Computed values

1. HfRuSi (Pnma): r2SCAN cell volume V (Z = 4) 188.5 Å³, volume per atom 15.71 Å³
2. C49 zirconium disilicide: optB88-vdW cell volume V 204.4 Å³, number of formula units Z 4
3. InGa₃P₂Bi₂ (No. 38): SevenNet-0 (machine-learned potential) (remark: doubtful: it relaxed to a cell whose proportions differ from the given one's by over 8%) cell volume V 451.9 Å³, number of formula units Z 2
4. Fe2Si (P63/mmc): PBEsol cell volume V (6 atoms) 64.89 Å³
5. ZrTiNi2Ge2 (Pmn21): PBEsol cell volume V 172.9 Å³, number of atoms in the cell 12
6. Mn₆Co₆Ga₃Ge (No. 160): r2SCAN cell volume V (hexagonal axes) 579.4 Å³, number of atoms in the cell 48, volume per atom 12.07 Å³
7. Mg₅Mn₃O₈ (No. 166): r2SCAN+U cell volume V (hexagonal axes, 48 atoms) 476.6 Å³
8. Ga4BiSb3 (P-43m): r2SCAN cell volume V (Z = 1) 236.8 Å³
9. Fe₂CoPd (No. 187): SevenNet-0 (machine-learned potential) cell volume V 53.40 Å³, number of formula units Z 1
10. MgMnGa (No. 11): r2SCAN cell volume V (6 atoms) 103.1 Å³
11. YOS (No. 139): PBE cell volume V 216.2 Å³, number of formula units Z 4
12. MgScNO (No. 123): vdW-DF3-opt1 cell volume V 41.98 Å³, number of formula units Z 1
13. Ta₄IrCu₃ (No. 47): PBEsol cell volume V (8 atoms) 118.5 Å³
14. K₂GeBr₄ (No. 139): PBEsol cell volume V (Z = 2) 480.7 Å³
15. Sc₂TeSe₃ (No. 1): LDA cell volume V 288.6 Å³, number of atoms in the cell 12
16. NaMoO₂ (No. 166): PBE cell volume V (hexagonal axes) 126.5 Å³, number of atoms in the cell 12
17. Ca₃MgF₈ (No. 71): LDA cell volume V (24 atoms) 337.2 Å³
18. Y₆Si₂SbSe₃ (No. 12): r2SCAN+rVV10 cell volume V (Z = 2) 608.9 Å³
19. Mg3Ni2Sb (Fmm2): PBE cell volume V 419.5 Å³, number of formula units Z 4, volume per atom 17.48 Å³
20. TaMn₂Fe₆ (No. 148): r2SCAN cell volume V (hexagonal axes, 27 atoms) 348.8 Å³, volume per atom 12.92 Å³
21. Ni₃GeSe₂ (No. 194): r2SCAN+D3(BJ) cell volume V 190.1 Å³, number of formula units Z 2
22. Ta₂W₃Mo₄ (No. 164): r2SCAN cell volume V 145.3 Å³, number of atoms in the cell 9
23. SiGeN₂O (No. 9): MACE-MPA-0 (machine-learned potential) cell volume V 264.5 Å³, number of atoms in the cell 20, volume per atom 13.23 Å³
24. Rh₂Cd₃In (No. 69): MACE-MPA-0 (machine-learned potential) cell volume V (24 atoms) 523.7 Å³